First-principles data

formula	space group	theory	remark	result
orthorhombic Ba2CaCrN4	Pmmn, #59	r²SCAN	-	cell volume 287.2 Å³; number of formula units Z 2; volume per atom 17.95 Å³
tetragonal GdBi2O4F	I-4m2, #119	r²SCAN	-	cell volume 267.4 Å³; number of atoms in the cell 16; volume per atom 16.71 Å³
trigonal ZrMoGeS6	P3m1, #156	r2SCAN+rVV10	-	cell volume (Z = 1) 179.4 Å³
Mg2BiAsP2	P1	SCAN+rVV10	-	cell volume (Z = 1) 144.5 Å³
cubic Ca2TiMnO6	Fm-3m, #225	PBEsol	not the ground state	cell volume 429.6 Å³; number of atoms in the cell 40
monoclinic KRb5Cu2Br4	C2/m, #12	r²SCAN	-	cell volume 992.1 Å³; number of formula units Z 2
cubic ZrCo5	F-43m, #216	EAM (force field)	-	cell volume (24 atoms) 301.9 Å³; volume per atom 12.58 Å³
cubic MgRuPdSn	F-43m, #216	r²SCAN	-	cell volume 254.9 Å³; number of atoms in the cell 16
tetragonal Sr2BiH	P4/nmm, #129	r²SCAN	-	cell volume 226.2 Å³; number of formula units Z 2
rhombohedral Co3IrSi4	R3, #146	PBE	-	cell volume (hexagonal axes, Z = 3) 279.2 Å³
monoclinic C26H16Se2	P2_1/c, #14	r2SCAN+D3(BJ)	-	cell volume (Z = 2) 909.2 Å³; volume per atom 10.33 Å³
rhombohedral Ti2Mo3Al5	R-3m, #166	r²SCAN	-	cell volume (hexagonal axes, Z = 3) 464.7 Å³
trigonal Cd6SeSTe4	P3, #143	Stillinger-Weber (force field)	-	cell volume 374.6 Å³; number of formula units Z 1; volume per atom 31.22 Å³
Hf2NO	R-3m	PBEsol	-	cell volume (hexagonal axes, 12 atoms) 136.4 Å³; volume per atom 11.37 Å³
tetragonal TiSn2O4	P4_2/mbc, #135	HSE06	-	cell volume 430.9 Å³; number of formula units Z 4
NbTe2Br2	P-1	PET-OMat-S+D3(BJ) (machine-learned potential)	-	cell volume (Z = 2) 282.8 Å³